First-principles data

Compound; Space group; Method; Result
SnZrSi2O7; C2; optB88-vdW; "unit cell volume 287.7 Å³; number of formula units Z 2"
C4H12CdI2N4O4; Fdd2; rVV10; "unit cell volume 2753 Å³; number of atoms in the cell 216"
KAgPCl6; C2; PBEsol; "unit cell volume 491.2 Å³; number of atoms in the cell 18"
HfZr4TiSn2; C2/m; PET-OMat-S (machine-learned potential); unit cell volume (16 atoms) 346.2 Å³